According to r2SCAN+U, orthorhombic BMnO₄Pb (Pnma) has a highest lattice vibrational frequency of 1332 cm-1, a highest zone-center longitudinal optical phonon frequency of 1332 cm-1, an average phonon frequency of 445 cm-1, a Debye temperature from the mean phonon frequency of 853 K, a maximum phonon gap of 215 cm-1 and a vibrational energy at 0 K of 82.7 meV atom⁻¹.
According to r2SCAN+U, triclinic Br₂Ni₅O₁₂Se₄ (P-1) has a highest lattice vibrational frequency of 841 cm-1, an average phonon frequency of 338 cm-1, a Debye temperature from the mean phonon frequency of 648 K, a maximum phonon gap of 126 cm-1, a vibrational energy at 0 K of 62.8 meV atom⁻¹ and a constant-volume specific heat (Cv, 298 K) of 0.465 J/(g K).
According to r2SCAN+rVV10, tetragonal AgInMn₂Te₄ (I-42m) has a highest lattice vibrational frequency of 207 cm-1, a highest zone-center longitudinal optical phonon frequency of 207 cm-1, an average phonon frequency of 116 cm-1, a Debye temperature from the mean phonon frequency of 222 K, a maximum phonon gap of 27 cm-1 and a vibrational energy at 0 K of 21.5 meV atom⁻¹.
At the DFT-r2SCAN level, monoclinic CrO₈P₂ (C2/c) (remark: may be too low, without LO-TO splitting) shows a highest lattice vibrational frequency of 1166 cm-1.
At the r2SCAN+U level, hexagonal CK₂Mn₃O₁₁V₂ (P6₃/m) shows a highest lattice vibrational frequency of 1487 cm-1, a highest zone-center longitudinal optical phonon frequency of 1461 cm-1, an average phonon frequency of 393 cm-1, a Debye temperature from the mean phonon frequency of 754 K, a maximum phonon gap of 345 cm-1 and a vibrational energy at 0 K of 73.1 meV atom⁻¹.
At the DFT-r2SCAN level, SrCu2Ge2 (I4/mmm) shows a highest lattice vibrational frequency of 210 cm-1, an average phonon frequency of 140 cm-1, a Debye temperature from the mean phonon frequency of 268 K, a maximum phonon gap of 7 cm-1, a vibrational energy at 0 K of 26.0 meV atom⁻¹ and a constant-volume specific heat (Cv, 298 K) of 0.332 J/(g K).
According to r2SCAN+rVV10, Ba3OSe2 (C2/c) has a highest lattice vibrational frequency of 422 cm-1, a highest zone-center longitudinal optical phonon frequency of 422 cm-1, an average phonon frequency of 128 cm-1, a Debye temperature from the mean phonon frequency of 246 K, a maximum phonon gap of 78 cm-1 and a vibrational energy at 0 K of 23.8 meV atom⁻¹.
According to DFT-r2SCAN, orthorhombic Pr₂Tl (Pmmn) has a highest lattice vibrational frequency of 135 cm-1, an average phonon frequency of 74 cm-1, a Debye temperature from the mean phonon frequency of 143 K, a maximum phonon gap of 0 cm-1, a vibrational energy at 0 K of 13.8 meV atom⁻¹ and a constant-volume specific heat (Cv, 298 K) of 0.152 J/(g K).
According to DFT-r2SCAN, orthorhombic europium(II) tetraborate (EuB₄O₇) (Pmn2₁) has a highest lattice vibrational frequency of 1342 cm-1, a highest zone-center longitudinal optical phonon frequency of 1342 cm-1, an average phonon frequency of 640 cm-1, a Debye temperature from the mean phonon frequency of 1228 K, a maximum phonon gap of 0 cm-1 and a vibrational energy at 0 K of 119.0 meV atom⁻¹.
At the r2SCAN+rVV10 level, monoclinic Ag₂AlTe₃ (Cc) shows a highest lattice vibrational frequency of 316 cm-1, an average phonon frequency of 127 cm-1, a Debye temperature from the mean phonon frequency of 243 K, a maximum phonon gap of 118 cm-1, a vibrational energy at 0 K of 23.6 meV atom⁻¹ and a constant-volume specific heat (Cv, 298 K) of 0.229 J/(g K).
At the r2SCAN+rVV10 level, LaPdSb2 (P4/nmm) shows a highest lattice vibrational frequency of 173 cm-1.
According to DFT-r2SCAN, orthorhombic ScSe₃Y (Pnma) has a highest lattice vibrational frequency of 301 cm-1, a highest zone-center longitudinal optical phonon frequency of 301 cm-1, an average phonon frequency of 148 cm-1, a Debye temperature from the mean phonon frequency of 284 K, a maximum phonon gap of 0 cm-1 and a vibrational energy at 0 K of 27.6 meV atom⁻¹.